{"compound": "Mo2 Pt1 Ti3", "space_group": "P4/mmm, #123", "system": "P = 6 GPa", "method": "HISS", "remark": "without LO-TO splitting", "maximum zone-center phonon frequency (no LO-TO splitting) [cm-1]": 324}
{"compound": "Ag3 F7 Ti1", "space_group": "R3m, #160", "method": "r2SCAN", "remark": "without LO-TO splitting", "maximum zone-center phonon frequency (no LO-TO splitting) [cm-1]": 548}
{"compound": "Mn2FeNi", "space_group": "Pmm2", "system": "at 4 GPa", "method": "LDA", "remark": "without LO-TO splitting", "maximum zone-center phonon frequency (no LO-TO splitting) [cm-1]": 353}
{"compound": "TiAl3-type TaNi₃", "system": "biaxial ε_∥ = -1.2%, (001) plane", "method": "BEEF-vdW", "remark": "without LO-TO splitting", "maximum zone-center phonon frequency (no LO-TO splitting) [cm-1]": 254}
{"compound": "F6 Mo1 Pb1", "space_group": "R3̄, #148", "method": "SevenNet-0 (machine-learned potential)", "remark": "without LO-TO splitting", "maximum zone-center phonon frequency (no LO-TO splitting) [cm-1]": 551}
{"compound": "Cd2Zn2Se3Te", "space_group": "Cm", "method": "PBEsol", "remark": "without LO-TO splitting", "maximum zone-center phonon frequency (no LO-TO splitting) [cm-1]": 212}
{"compound": "BiInSb2Se6", "space_group": "Imm2", "method": "PET-OMAD-S (machine-learned potential)", "remark": "without LO-TO splitting", "maximum zone-center phonon frequency (no LO-TO splitting) [cm-1]": 172}
{"compound": "Ag2 Br1 H6 I1 P2", "space_group": "Pm, #6", "method": "r2SCAN", "remark": "without LO-TO splitting", "maximum zone-center phonon frequency (no LO-TO splitting) [cm-1]": 2458}